Calculated properties

Task: estimate the DFT (PBEsol) result for Cu₃AsS₂Se₂ (space group No. 42).
Answer: conventional cell volume (Z = 4) 618.4 Å³

Task: estimate the DFT (r2SCAN) result for Ti₅Re₂O₁₄ (space group No. 14).
Answer: cell volume (42 atoms) 443.1 Å³

Q: What does DFT (PBEsol) give for Th₂Ru₂In (space group No. 65)?
A: The unit-cell volume (Z = 2) is 229.1 Å³ and the volume per atom is 22.91 Å³.

Q: What does r2SCAN+rVV10 give for LaTa₃B₂ (space group No. 191)?
A: The unit cell volume is 99.54 Å³ and the number of atoms in the cell is 6.

Task: estimate the r2SCAN+rVV10 result for CuReCl4 (space group P63/mmc).
Answer: volume of the conventional unit cell 752.0 Å³ and number of atoms in the cell 36

Q: What does DFT (PBEsol) give for MgZn₃S₄ (space group No. 215)?
A: The cell volume V is 160.2 Å³, the number of atoms in the cell is 8 and the volume per atom is 20.02 Å³.

Q: What does DFT (r2SCAN) give for Sc₆Ni₂Al (space group No. 71)?
A: The volume of the conventional unit cell is 714.2 Å³ and the number of formula units Z is 4.

Task: estimate the r2SCAN+rVV10 result for Ag₂Pd₃Zn (space group No. 123).
Answer: unit cell volume 90.56 Å³, number of formula units Z 1 and volume per atom 15.09 Å³